Calculations on Au2SnSb (P-6m2, hexagonal) with r2SCAN meta-GGA yield a unit cell volume of 93.92 Å³ and a number of formula units Z of 1.
With optPBE-vdW, we obtain for ZnAlPSe (R3m, rhombohedral) a unit cell volume (hexagonal axes) of 267.2 Å³ and a number of formula units Z of 3.
Calculations on KHgAs (P6_3mc, hexagonal) with GGA-PBEsol yield a unit cell volume (Z = 2) of 196.4 Å³ and a volume per atom of 32.73 Å³.
With rev-vdW-DF2, we obtain for AuNCO (R-3, rhombohedral) a unit cell volume (hexagonal axes, Z = 18) of 1311 Å³ and a volume per atom of 18.20 Å³.
Calculations on Ti5Cd3 (Cmmm, orthorhombic) with PET-MAD-S 1.6 (machine-learned potential) yield a unit cell volume of 289.0 Å³ and a number of atoms in the cell of 16.
Calculations on ordered GeTe0.5Se0.5 (Pmc2_1, orthorhombic) with rev-vdW-DF2 yield a unit cell volume of 207.0 Å³ and a number of atoms in the cell of 8.
Calculations on ScGeB (Cmcm, orthorhombic) with r2SCAN meta-GGA yield a unit cell volume of 171.2 Å³, a number of formula units Z of 4 and a volume per atom of 14.27 Å³.
With r²SCAN+rVV10, we obtain for AlTiNS2 (P3m1) a unit cell volume (5 atoms) of 82.00 Å³.
Calculations on Sc4Pd3Au2 (C2/m, monoclinic) with r2SCAN meta-GGA yield a unit cell volume (Z = 2) of 325.3 Å³.
Calculations on Li2MgZnCl6 (R3, rhombohedral) with r2SCAN meta-GGA yield a unit cell volume (hexagonal axes) of 585.3 Å³, a number of formula units Z of 3 and a volume per atom of 19.51 Å³.
With r²SCAN+rVV10, we obtain for MoB4 (molybdenum tetraboride) (Immm, orthorhombic) a unit cell volume (Z = 2) of 84.70 Å³.
With GGA-PBEsol, we obtain for ordered In0.25Al0.75Sb (I-42m, tetragonal) a unit cell volume of 485.1 Å³ and a number of atoms in the cell of 16.
With r²SCAN+rVV10, we obtain for RbKSnCl4 (I4mm) a unit cell volume (Z = 2) of 481.3 Å³ and a volume per atom of 34.38 Å³.
Calculations on SrCd2O3 (Immm, orthorhombic) with SevenNet-0 (machine-learned potential) yield a unit cell volume of 187.3 Å³, a number of formula units Z of 2 and a volume per atom of 15.61 Å³.
Calculations on LaRu3Si2 (P6/mmm) with GGA-PBE yield a unit cell volume of 101.2 Å³ and a number of formula units Z of 1.
Calculations on γ-Si3N4 (Fd-3m) with CHGNet 0.3.0 (machine-learned potential) yield a unit cell volume (Z = 8) of 471.2 Å³ and a volume per atom of 8.414 Å³.